- AlDyO3 (Pnma, #62), (110) face, O termination above half a plane of O and Dy, from the bulk band edges: HSE (remark: 4f levels left out) surface electron affinity χ 0.33 eV
- ordered Hg0.5Cd0.5Te (Cm, #8), (30-1) face, HgCdTe2 termination above HgCdTe2, from the bulk band edges: HSE surface electron affinity χ 4.74 eV
- SbSe2 (C2/m, #12), (111) face, Se termination above Se and Sb, from the bulk band edges: r2SCAN+rVV10 surface electron affinity χ 4.47 eV
- Pb3S2Te (C2/c, #15), (010) face, t_film = 19.5 Å: LAK surface electron affinity χ 3.96 eV
- As2BaNa4 (R-3m, #166), (11-20) face, t_film = 12.5 Å: HSEsol surface electron affinity χ 2.69 eV
- CsGaTe2 (C2/c, #15), (110) face, 2 Te termination above Ga, from the bulk band edges: HSE surface electron affinity χ 2.66 eV
- Al2As4Ga3Sb (Cm, #8), (010) face, t_film = 4.1 Å: GGA-PBEsol surface electron affinity χ 3.75 eV
- F2O4Pb2S (C2/c, #15), (20-1) face, O2F termination above Pb, from the bulk band edges: HSE surface electron affinity χ 2.06 eV
- Ca4O6Ru (R-3c, #167), (10-11) face, O termination above 2 Ca, from the bulk band edges: r²SCAN surface electron affinity χ 1.98 eV
- CrF6Ge2 (P-1, #2), two-dimensional structure, 1 monolayer: HISS surface electron affinity χ 1.22 eV
- Ag2AlGaS4 (I-4, #82), (101) face, Ag termination above S, Ag, S and Al, from the bulk band edges: r²SCAN surface electron affinity χ 3.94 eV
- CoO6Sr3Y (R-3c, #167), (11-20) face, 2 Sr termination above 2 O, from the bulk band edges: HSE surface electron affinity χ -0.09 eV
- Sr2Mg(BO3)2 (C2/m), (11-2) surface, ending in 2 O over Sr, from the bulk band edges: HSE surface electron affinity χ -0.21 eV
- O6SnTa2 (C2/m, #12), (110) face, t_film = 10.6 Å: GGA-PBEsol surface electron affinity χ 4.47 eV
- BaSe3 (Cmcm, #63), (001) face, t_film = 14.6 Å: r²SCAN surface electron affinity χ 3.79 eV
- Ba2In2O5 (C2/c), (10-1) surface, ending in In2O3 over Ba2O2, from the bulk band edges: r²SCAN surface electron affinity χ 4.44 eV
- Bi2WO6 (Aea2), (100) surface, ending in half a plane of O over O, from the bulk band edges: r²SCAN surface electron affinity χ 4.79 eV
- Au5O2Rb7 (Immm, #71), (001) face, Au termination above 2 Rb, from the bulk band edges: HSE surface electron affinity χ 2.33 eV
- GdS3Sc (Pnma, #62), (121) face, S termination above 2 S, S and S, from the bulk band edges: HSE surface electron affinity χ 3.87 eV
- AsBa2SbZn (P21/m, #11), (010) face, t_film = 11.5 Å: r²SCAN surface electron affinity χ 2.69 eV
- Cd2Hg2MgTe5 (I-4m2, #119), (001) face, half a plane of Hg termination above Te and Cd, from the bulk band edges: HSE surface electron affinity χ 4.32 eV
- ZnAs (Pbca), (001) surface, ending in Zn over As, from the bulk band edges: r²SCAN surface electron affinity χ 4.05 eV
- kyawthuite (BiO4Sb) (C2/c, #15), (100) face, half a plane of Bi termination above O, from the bulk band edges: r²SCAN surface electron affinity χ 2.25 eV
- Cl3CuRb (C2/c, #15), (001) face, Cl termination above Cu, from the bulk band edges: HSE surface electron affinity χ 5.61 eV